Calculated properties

r2SCAN meta-GGA predicts that LaCo5Ga7 (Imm2) has a plasma frequency of 3.48 eV, a rms Fermi velocity of 4.16 ×10⁵ m/s, a resistivity times mean free path of 21.0 ×10⁻¹⁶ Ω m², a lowest plasma frequency of 3.35 eV, a highest plasma frequency of 3.69 eV and a resistivity times mean free path along best axis of 17.8 ×10⁻¹⁶ Ω m². r2SCAN meta-GGA gives ScHf4C3N2 (R-3m, rhombohedral) a plasma frequency of 4.21 eV, a rms Fermi velocity of 7.57 ×10⁵ m/s, a resistivity times mean free path of 22.0 ×10⁻¹⁶ Ω m², a lowest plasma frequency of 3.11 eV, a highest plasma frequency of 4.67 eV and a resistivity times mean free path along best axis of 18.7 ×10⁻¹⁶ Ω m². r2SCAN meta-GGA gives Zr6SbN (R-3, rhombohedral) a plasma frequency of 2.01 eV, a rms Fermi velocity of 2.10 ×10⁵ m/s, a resistivity times mean free path of 27.2 ×10⁻¹⁶ Ω m², a lowest plasma frequency of 1.84 eV, a highest plasma frequency of 2.31 eV and a resistivity times mean free path along best axis of 21.3 ×10⁻¹⁶ Ω m². r²SCAN+rVV10 predicts that La8SnSb5 (I-4, tetragonal) has a plasma frequency of 1.99 eV, a rms Fermi velocity of 2.21 ×10⁵ m/s, a resistivity times mean free path of 28.4 ×10⁻¹⁶ Ω m², a lowest plasma frequency of 1.99 eV, a highest plasma frequency of 2.00 eV and a resistivity times mean free path along best axis of 28.4 ×10⁻¹⁶ Ω m². r2SCAN meta-GGA predicts that Cu3Cr8SnS16 (R3m, rhombohedral) has a plasma frequency of 0.79 eV, a rms Fermi velocity of 1.25 ×10⁵ m/s, a resistivity times mean free path of 110 ×10⁻¹⁶ Ω m², a lowest plasma frequency of 0.40 eV, a highest plasma frequency of 0.92 eV and a resistivity times mean free path along best axis of 81.2 ×10⁻¹⁶ Ω m². r2SCAN meta-GGA predicts that Mg3Ag4Ga (R-3m, rhombohedral) has a plasma frequency of 7.49 eV, a rms Fermi velocity of 12.6 ×10⁵ m/s, a resistivity times mean free path of 11.3 ×10⁻¹⁶ Ω m², a lowest plasma frequency of 7.06 eV, a highest plasma frequency of 7.69 eV and a resistivity times mean free path along best axis of 10.6 ×10⁻¹⁶ Ω m². r2SCAN meta-GGA predicts that CrRh5Al4 (P4/mmm, tetragonal) has a plasma frequency of 2.88 eV, a rms Fermi velocity of 2.90 ×10⁵ m/s, a resistivity times mean free path of 22.2 ×10⁻¹⁶ Ω m², a lowest plasma frequency of 2.26 eV, a highest plasma frequency of 3.15 eV and a resistivity times mean free path along best axis of 17.9 ×10⁻¹⁶ Ω m². r2SCAN meta-GGA gives Sc3PdO (I4/mcm, tetragonal) a plasma frequency of 2.94 eV, a rms Fermi velocity of 2.52 ×10⁵ m/s, a resistivity times mean free path of 16.0 ×10⁻¹⁶ Ω m², a lowest plasma frequency of 2.93 eV, a highest plasma frequency of 2.95 eV and a resistivity times mean free path along best axis of 15.2 ×10⁻¹⁶ Ω m². r2SCAN meta-GGA gives Sc3Zr5 (Pmm2, orthorhombic) a plasma frequency of 2.14 eV, a rms Fermi velocity of 2.36 ×10⁵ m/s, a resistivity times mean free path of 28.4 ×10⁻¹⁶ Ω m², a lowest plasma frequency of 1.55 eV, a highest plasma frequency of 2.80 eV and a resistivity times mean free path along best axis of 17.0 ×10⁻¹⁶ Ω m². r2SCAN meta-GGA predicts that Y6NiZn5 (Cmmm, orthorhombic) has a plasma frequency of 3.29 eV, a rms Fermi velocity of 3.54 ×10⁵ m/s, a resistivity times mean free path of 17.2 ×10⁻¹⁶ Ω m², a lowest plasma frequency of 3.01 eV, a highest plasma frequency of 3.73 eV and a resistivity times mean free path along best axis of 14.0 ×10⁻¹⁶ Ω m². r2SCAN meta-GGA predicts that Sr2MgCu3Ga4 (P-4m2, tetragonal) has a plasma frequency of 5.46 eV, a rms Fermi velocity of 6.62 ×10⁵ m/s, a resistivity times mean free path of 11.4 ×10⁻¹⁶ Ω m², a lowest plasma frequency of 4.41 eV, a highest plasma frequency of 5.92 eV and a resistivity times mean free path along best axis of 9.35 ×10⁻¹⁶ Ω m². r2SCAN meta-GGA gives ZrCo6As4 (P-6m2, hexagonal) a plasma frequency of 1.54 eV, a rms Fermi velocity of 1.83 ×10⁵ m/s, a resistivity times mean free path of 43.0 ×10⁻¹⁶ Ω m², a lowest plasma frequency of 1.10 eV, a highest plasma frequency of 2.17 eV and a resistivity times mean free path along best axis of 23.4 ×10⁻¹⁶ Ω m².